Computed values

We ran r²SCAN on CoAsS in P213 and found that its electron Frohlich coupling is 0.359, its electron polaron binding is 14 meV, its electron polaron mass is 4.1 m_e, its hole Frohlich coupling is 0.131, its hole polaron binding is 5.2 meV and its hole polaron mass is 0.53 m_e.

When GaSiTe in R-3m is calculated with r2SCAN+rVV10 and r2SCAN, the electron Frohlich coupling is 0.150, the electron polaron binding is 3.7 meV, the electron polaron mass is 0.26 m_e, the hole Frohlich coupling is 0.183, the hole polaron binding is 4.5 meV and the hole polaron mass is 0.26 m_e.

We ran r2SCAN+rVV10 and r2SCAN on γ-In2Se3 in P61 and found that its electron Frohlich coupling is 0.642, its electron polaron binding is 14 meV, its electron polaron mass is 0.17 m_e, its hole Frohlich coupling is 1.71 and its hole polaron binding is 38 meV.

We ran r²SCAN on LiMo2SbO8 in C2/c and found that its electron Frohlich coupling is 4.39, its electron polaron binding is 306 meV, its hole Frohlich coupling is 4.38, its hole polaron binding is 310 meV and its mean longitudinal polar phonon is 66 meV.

When Sr₃GaN₃ in P6₃/m is calculated with r²SCAN, the electron Frohlich coupling is 0.810, the electron polaron binding is 41 meV, the electron polaron mass is 0.27 m_e, the hole Frohlich coupling is 2.29 and the hole polaron binding is 121 meV.

We ran r²SCAN on Y₃CuGeSe₇ in P6₃ and found that its electron Frohlich coupling is 0.958, its electron polaron binding is 24 meV, its electron polaron mass is 0.56 m_e, its hole Frohlich coupling is 1.32, its hole polaron binding is 33 meV and its hole polaron mass is 1.1 m_e.

When Y₄Zr₃O₁₂ in P1̄ is calculated with r²SCAN, the electron Frohlich coupling is 3.44, the electron polaron binding is 272 meV, the electron polaron mass is 4.2 m_e, the hole Frohlich coupling is 4.33, the hole polaron binding is 346 meV and the mean longitudinal polar phonon is 75 meV.

We ran r2SCAN+rVV10 and r2SCAN on BiSb₃Te₆ in R3m and found that its electron Frohlich coupling is 0.232, its electron polaron binding is 3.5 meV, its electron polaron mass is 0.13 m_e, its hole Frohlich coupling is 0.220, its hole polaron binding is 3.3 meV and its hole polaron mass is 0.12 m_e.

When perovskite caesium cadmium fluoride is calculated with r²SCAN, the electron Frohlich coupling is 3.54, the electron polaron binding is 133 meV, the electron polaron mass is 0.93 m_e and the mean longitudinal polar phonon is 36 meV.

We ran r2SCAN+rVV10 and r2SCAN on AgIn₃Se₅ in P1 and found that its electron Frohlich coupling is 0.354, its electron polaron binding is 7.9 meV, its electron polaron mass is 0.12 m_e, its hole Frohlich coupling is 0.794, its hole polaron binding is 18 meV and its mean longitudinal polar phonon is 22 meV.

When SnGeO4 in Cmmm is calculated with r²SCAN, the electron Frohlich coupling is 1.04, the electron polaron binding is 81 meV, the electron polaron mass is 0.27 m_e, the hole Frohlich coupling is 2.61, the hole polaron binding is 210 meV and the hole polaron mass is 2.5 m_e.

When Sr₆Nb₂O₁₁ in P1 is calculated with r²SCAN, the electron Frohlich coupling is 3.83, the electron polaron binding is 250 meV, the electron polaron mass is 3.6 m_e and the mean longitudinal polar phonon is 62 meV.

We ran r²SCAN on LiSrP in P6₃/mmc and found that its electron Frohlich coupling is 1.41, its electron polaron binding is 48 meV, its electron polaron mass is 0.65 m_e, its hole Frohlich coupling is 1.25, its hole polaron binding is 42 meV and its hole polaron mass is 0.59 m_e.

We ran r²SCAN on arsenopyrite-type iridium dinitride and found that its electron Frohlich coupling is 0.057, its electron polaron binding is 4.2 meV, its electron polaron mass is 1.6 m_e, its hole Frohlich coupling is 0.028, its hole polaron binding is 2.1 meV and its hole polaron mass is 0.44 m_e.

We ran r²SCAN on MgIn2GeO6 in R3 and found that its electron Frohlich coupling is 1.17, its electron polaron binding is 89 meV, its electron polaron mass is 0.33 m_e and its mean longitudinal polar phonon is 75 meV.

We ran r2SCAN+U on CoGaTeO₆ in P4₂nm and found that its electron Frohlich coupling is 1.38, its electron polaron binding is 106 meV, its electron polaron mass is 1.2 m_e and its mean longitudinal polar phonon is 74 meV.